[r²SCAN+rVV10] rock-salt manganese(II) oxide: magnetic moment = 0.00 μB/atom
[r2SCAN] Y5Ge3S (P63/mcm): magnetic moment = 0.09 μB/atom
[r2SCAN] EuZnAsH (P3m1): magnetic moment = 1.75 μB/atom
[r2SCAN] ordered MgVI0.5Br3.5 (Cm) (remark: not the ground state): magnetic moment = 0.50 μB/atom
[r2SCAN] YMnAl (Imma): magnetic moment = 0.00 μB/atom
[r2SCAN] NiPt2Zn (P4/mmm): magnetic moment = 0.30 μB/atom
[r2SCAN] Fe4B3 (Pnma): magnetic moment = 1.22 μB/atom
[r2SCAN] Na3In3RuO8 (R-3m): magnetic moment = 0.00 μB/atom
[r2SCAN] Li2ScPuSe4 (P2/m): magnetic moment = 0.62 μB/atom
[r2SCAN] Ni3GaGe2 (P6/mmm): magnetic moment = 0.00 μB/atom
[r2SCAN] YFeSi3 (Cmmm): magnetic moment = 0.00 μB/atom
[r2SCAN] ordered Zr0.4Ti0.6SnO3 (Pmm2): magnetic moment = 0.00 μB/atom